DFT results

Within HSE06, monoclinic AgGa$_2$S$_3$I (Cm) is found to have a conventional cell volume of 351.6 Å³, a number of formula units Z of 2 and a volume per atom of 25.12 Å³.

Within PBEsol, orthorhombic Ta$_2$Ga$_5$Co (C222) (remark: doubtful: it relaxed to a cell whose proportions differ from the given one's by over 8%) is found to have a unit-cell volume of 237.0 Å³ and a number of formula units Z of 2.

trigonal Mn$_2$CoSi$_3$ (P3) was studied in r2SCAN, where its unit cell volume (72 atoms) equals 819.4 Å³.

Within BEEF-vdW, tetragonal YTaGe (P4/nmm) is found to have a volume of the conventional unit cell of 127.4 Å³ and a number of atoms in the cell of 6.

orthorhombic Ag$_2$CrS$_3$ (Cmc2$_1$) was studied in r²SCAN+rVV10, where its unit cell volume (Z = 4) equals 494.6 Å³.

Within B3LYP, AlV4S8 (F-43m) is found to have a cell volume V (Z = 4) of 1010 Å³.

Within r2SCAN, tetragonal Cu$_2$CdGeSe$_4$ is found to have a unit cell volume of 369.9 Å³ and a number of atoms in the cell of 16.

rhombohedral NiAl (R$\bar{3}$m) was studied in PBE, where its unit cell volume (hexagonal axes) equals 72.62 Å³ and its number of atoms in the cell equals 6.

Within r2SCAN, trigonal In$_6$P$_3$BiSb$_2$ (P3m1) is found to have a unit-cell volume of 369.2 Å³ and a number of formula units Z of 1.

cubic Li$_2$IrCd (F$\bar{4}$3m) was studied in PBEsol, where its cell volume equals 241.4 Å³, its number of atoms in the cell equals 16 and its volume per atom equals 15.09 Å³.

Within SCAN, orthorhombic Ga$_2$SnGeS$_6$ (Fdd2) is found to have a volume of the conventional unit cell of 3882 Å³, a number of formula units Z of 16 and a volume per atom of 24.26 Å³.

Within r²SCAN+rVV10, monoclinic Si$_3$BP$_5$ (Cm) is found to have a volume of the conventional unit cell (Z = 16) of 2812 Å³.